DFT results

Calculations on Mg1 Pd1 Si1 (space group F-43m) with r2SCAN yield a conventional cell volume (12 atoms) of 208.8 Å³. With PET-OMat-S (machine-learned potential), we obtain for B2 C1 Ge1 Hg1 (space group Pmn2_1) a conventional cell volume of 149.3 Å³ and a number of atoms in the cell of 10. Calculations on PtAlSi (space group F-43m) with TPSS yield a conventional cell volume of 196.8 Å³ and a number of atoms in the cell of 12. With r2SCAN+D4, we obtain for monoclinic InSe (space group C2/m) a conventional cell volume of 217.9 Å³, a number of atoms in the cell of 8 and a volume per atom of 27.24 Å³. With r2SCAN, we obtain for K1 Rh1 S2 (space group P-3m1) a conventional cell volume (Z = 1) of 80.93 Å³. Calculations on Cu4 Ga3 Ni1 Y2 (space group P-4m2) with r2SCAN yield a conventional cell volume (Z = 1) of 163.5 Å³. With PBEsol, we obtain for Fe1 Ga2 Rh1 (space group Fm-3m) a conventional cell volume of 200.5 Å³ and a number of formula units Z of 4. With r2SCAN+rVV10, we obtain for Ca1 O4 S1 (space group P6_222) a conventional cell volume of 262.3 Å³ and a number of atoms in the cell of 18. With PBE, we obtain for Hf3NbO8 (space group P4/mmm) a conventional cell volume (Z = 1) of 130.7 Å³. Calculations on Ba2 F6 Pd1 (space group Cmce) with r2SCAN+rVV10 yield a conventional cell volume of 578.9 Å³, a number of formula units Z of 4 and a volume per atom of 16.08 Å³. Calculations on In1 Ir8 (space group I4/mmm) with MACE-MPA-0 (machine-learned potential) yield a conventional cell volume of 268.2 Å³ and a number of formula units Z of 2. With PET-OMAD-S (machine-learned potential), we obtain for Au1 Sb1 Sn1 (space group F-43m) a conventional cell volume of 305.4 Å³ and a number of formula units Z of 4. With r2SCAN, we obtain for C3 In2 N6 (space group R-3c) a conventional cell volume (hexagonal axes) of 929.9 Å³ and a number of atoms in the cell of 66. Calculations on As3 Sb4 Sn1 (space group Pm) with r2SCAN yield a conventional cell volume (8 atoms) of 224.0 Å³ and a volume per atom of 28.00 Å³. With r2SCAN, we obtain for Au1 Li1 Sc2 Sn2 (space group I-42d) a conventional cell volume (24 atoms) of 524.6 Å³. Calculations on Ge3 S1 Te2 (space group P-3m1) with r2SCAN+rVV10 yield a conventional cell volume (Z = 1) of 142.5 Å³.